Crystal  Space group  Theory  Result
LiSrP  P63/mmc  DFT (PBE)  conventional cell volume (6 atoms) 133.7 Å³
tetragonal In$_{4}$NPAs$_{2}$  P-4m2  r2SCAN meta-GGA  volume of the unit cell (8 atoms) 192.3 Å³; volume per atom 24.04 Å³
orthorhombic MgCu$_{2}$SiTe$_{4}$  Pmn2$_{1}$  r2SCAN meta-GGA  cell volume (Z = 2) 444.4 Å³
rhombohedral HgIn$_{4}$P$_{4}$Te  R3m  MS0  unit cell volume (hexagonal axes, 30 atoms) 821.9 Å³
KRb3Tl4S4  P3m1  DFT (PBEsol)  conventional cell volume (12 atoms) 392.0 Å³
hexagonal BaAgAs  P6$_{3}$/mmc  PET-MAD-S 1.6 (machine-learned potential)  unit cell volume 166.7 Å³; number of atoms in the cell 6; volume per atom 27.78 Å³
orthorhombic Nb$_{5}$In$_{3}$  Cmmm  DFT (PBEsol)  unit cell volume (16 atoms) 297.7 Å³; volume per atom 18.60 Å³
TaNbC2  R-3m  SevenNet-0 (machine-learned potential)  unit cell volume (hexagonal axes, 12 atoms) 136.1 Å³; volume per atom 11.34 Å³